When Ba7SrNb4V4O24 [I-42m] is calculated with DFT-HSE06, the unit cell volume is 1043 Å³ and the number of formula units Z is 2.
When CuV2Se2S2 [F-43m] is calculated with DFT-r2SCAN, the conventional cell volume is 1027 Å³ and the number of formula units Z is 8.